Computed values

r2SCAN+SOC gives CsCdVCl6 [C2] an orbital moments (spins along b, V) of -0.035 μB.
r2SCAN+SOC gives Sn2P2Se6 [P21/c] (remark: The undoped crystal's own electrons and holes change the coefficient by 10 μV/K or more up to 10¹⁸ per cm³ at 900 K, and the second set's often at heavier doping and lower temperature too. Those values hang on the gap, and on giving electrons and holes the same relaxation time. r2SCAN usually makes a gap too narrow. HSE06 gives these bands a gap of 1.67 eV) a undoped Seebeck coefficient with scattering by density of states (900 K) of -703 μV/K.